First-principles data

ZrTi2Ga5 in I4/mmm, no. 139
functional: r2SCAN
ρλ figure of merit along the worst transport axis: 23.7 ×10⁻¹⁶ Ω m²

YPd3Al2 in P6_3/mmc, no. 194
functional: r2SCAN
ρλ figure of merit along the worst transport axis: 18.5 ×10⁻¹⁶ Ω m²

La5Pt2Bi in I4/mcm, no. 140
functional: r2SCAN
ρλ figure of merit along the worst transport axis: 40.1 ×10⁻¹⁶ Ω m²
spin polarisation of the current: 11 %

IrAg2Zn8 in Immm, no. 71
functional: r2SCAN
ρλ figure of merit along the worst transport axis: 20.8 ×10⁻¹⁶ Ω m²